Within r2SCAN+rVV10, the zinc indium tin arsenide ZnIn₂SnAs₄ (No. 121) is found to have a C11 of 88.7 GPa, a C12 of 48.4 GPa, a C13 of 48.6 GPa, a C33 of 90.8 GPa, a C44 of 42.3 GPa and a C66 of 42.0 GPa.

intermetallic Pd₇Pt₂ (No. 162) was studied in r2SCAN meta-GGA, where its worst-axis ρ_0λ equals 6.17 ×10⁻¹⁶ Ω m² and its charge-current spin polarization P_j equals -1 %.

C₁₂H₁₀N₂O₄SZn (No. 15) was studied in HSE06 hybrid DFT, where its calculated smallest direct gap equals 3.16 eV and its calculated band gap in the presence of spin-orbit coupling equals 3.16 eV.

the cesium gadolinium copper telluride CsGd₂CuTe₄ (No. 12) was studied in r2SCAN meta-GGA, where its shear modulus G equals 17 GPa and its Young's modulus E equals 43 GPa.

the manganese palladium boride Mn₂Pd₆B (No. 123) was studied in r2SCAN meta-GGA, where its worst-axis ρ_0λ equals 25.9 ×10⁻¹⁶ Ω m² and its charge-current spin polarization P_j equals 66 %.

the strontium zinc phosphide Sr₂ZnP₂ (No. 36) was studied in r2SCAN and r2SCAN+rVV10, where its refractive index for polarisation parallel to the a-axis equals 2.900, its n_b equals 2.823 and its n (E ∥ c) equals 2.898.

C₂₄H₁₆N₂ (No. 2) was studied in r2SCAN+rVV10, where its per-atom electron population of the occupied C(2p) states equals 2.8, its normalized first moment of the occupied C 2p projected density of states about the VBM equals -4.96 eV, its per-atom electron population of the occupied H(1s) states equals 0.7, its normalized first moment of the occupied H 1s projected density of states about the VBM equals -5.98 eV, its per-atom electron population of the occupied N(2p) states equals 3.5 and its normalized first moment of the occupied N 2p projected density of states about the VBM equals -3.76 eV.

Within r2SCAN meta-GGA, Ba₂NO₆H₃ (No. 189) is found to have a size of the N NMR quadrupolar coupling C_Q of 0.188 MHz, a frequency of the uppermost N NQR line of 0.141 MHz, a V_zz at the H nucleus of 4.56 ×10²¹ V/m², a H quadrupolar asymmetry parameter η_Q of 0.00, a size of the H NMR quadrupolar coupling C_Q of 0.315 MHz and a frequency of the uppermost H NQR line of 0.236 MHz.

Within HSE06 hybrid DFT, Cs₃OF (No. 11) is found to have a calculated smallest direct gap of 2.73 eV and a calculated band gap in the presence of spin-orbit coupling of 2.60 eV.

Within r2SCAN meta-GGA, Ba7La (Fm-3m) is found to have a V_zz at the La nucleus of 0.00 ×10²¹ V/m².

Within r2SCAN meta-GGA, Ag5Au6Ga (Cmmm) is found to have an Ag 4d contribution to N(E_F) in states per eV per Ag atom of 0.048, an Au 5d contribution to N(E_F) in states per eV per Au atom of 0.10, a Ga 4s contribution to N(E_F) in states per eV per Ga atom of 0.16 and a Ga 4p contribution to N(E_F) in states per eV per Ga atom of 0.53.

Within HSE06 hybrid DFT, the yttrium scandium silicide YSc₂Si₄ (No. 71) is found to have a calculated VBM–CBM gap of 0.00 eV.

Within HSE06 hybrid DFT, WTaSiC₃ (No. 156) is found to have a calculated VBM–CBM gap of 0.00 eV.

Within HSE06 hybrid DFT, lead-tin yellow type I (Pb₂SnO₄) (No. 135) is found to have an E_form of -1.35 eV atom⁻¹.

Within r2SCAN+U, the sodium cobalt oxide Na₃Co₅O₁₀ (No. 8) is found to have a net magnetic moment μ of 0.00 Bohr magnetons per atom.

Within PET-OMat-S (machine-learned potential), intermetallic RuCo₃Ni₃ (No. 160) (remark: without LO-TO splitting) is found to have an ω_max(Γ) of 284 cm^-1.

C₁₂H₉Cl₃N₂Sn (No. 2) was studied in r2SCAN+rVV10, where its per-atom electron population of the occupied Sn(5p) states equals 1.3, its normalized first moment of the occupied Sn 5p projected density of states about the VBM equals -3.75 eV, its per-atom electron population of the occupied C(2p) states equals 2.8, its normalized first moment of the occupied C 2p projected density of states about the VBM equals -4.49 eV, its per-atom electron population of the occupied Cl(3p) states equals 5.4 and its normalized first moment of the occupied Cl 3p projected density of states about the VBM equals -2.40 eV.

Within SevenNet-0 (machine-learned potential), intermetallic Ca₂Rh₃Zn (No. 166) is found to have an E_form of -0.51 eV atom⁻¹.

Within r2SCAN+rVV10, intermetallic ScCuIn₂ (No. 63) is found to have a ρ of 7.22 g/cm^3, a ΔE vs. competing phases of 60 meV per atom, a cohesive energy per atom of 3.75 eV atom⁻¹ and a DOS at E_F of 0.44 per eV per atom.

the manganese ruthenium oxide Mn₂RuO₆ (No. 136) was studied in r2SCAN meta-GGA, where its maximum local moment m_max equals 2.50 μB and its magnetization equals 0.54 T.

A Li_{Na} center in trisodium arsenide (No. 194) (2b lattice site, (x, y, z) = (0, 0, 0.25), growth limit where this defect forms most easily) was studied in r2SCAN with HSE06 band edges, where its ΔE_f(q = 0) with the Fermi energy at the VBM equals 0.13 eV.

the palladium platinum bromide PdPt₂Br₆ (No. 15) was studied in r2SCAN+rVV10, where its energy above the convex hull equals 60 meV per atom, its cohesive energy per atom equals 3.11 eV atom⁻¹, its ρ equals 6.64 g/cm^3 and its energy of formation including the spin-orbit interaction equals -0.251 eV atom⁻¹.

Within r2SCAN meta-GGA, LiSi₂BO₆ (No. 72) is found to have a per-atom electron population of the occupied Si(3p) states of 0.9, a normalized first moment of the occupied Si 3p projected density of states about the VBM of -5.03 eV, a per-atom electron population of the occupied B(2p) states of 1.1, a normalized first moment of the occupied B 2p projected density of states about the VBM of -5.84 eV, a per-atom electron population of the occupied O(2p) states of 5.2 and a normalized first moment of the occupied O 2p projected density of states about the VBM of -3.14 eV.

Within r2SCAN+rVV10, a random alloy of WₓSn₁₋ₓS₂ (x = 0.744) (No. 160) (remark: The semilocal gap was 0.10 eV narrower at other k-points than at the end members' valleys, so the gap is too wide by about that) is found to have a mixing enthalpy of 149.4 meV per atom, an enthalpic interaction parameter of 2.351 eV per shared site, a ρ of 6.56 g/cm^3 and a volume in excess of the Vegard's law prediction of 1.6 %.